DFT results

BaFeAsO6 [P312, #149], on the lattice of BaRuAsO6
functional: PBEsol
magnetic moment: 0.33 μB per atom

TiVGaN [P6_3mc, #186]
functional: r2SCAN
magnetic moment: 0.00 μB per atom

vacancy-ordered double perovskite Cs2SnBr6 [Fm-3m]
functional: r2SCAN
magnetic moment: 0.00 μB per atom

Eu2CuZn [R3m]
functional: r2SCAN+D3(BJ)
magnetic moment: 3.81 μB per atom